Simulation summary

Formula, System, Method, Density of states N(E) averaged over approximately E_F ± 0.2 eV [states/eV per atom], Spin polarisation of the electronic states near the Fermi level [%], Maximum site-projected spin moment [μB], Strain energy per atom [meV/atom], τ [GPa]
orthorhombic copper germanate, +1.5% shear strain between [001] and [100], rev-vdW-DF2, 0.249, -42.52, 0.587, 0.211, 0.359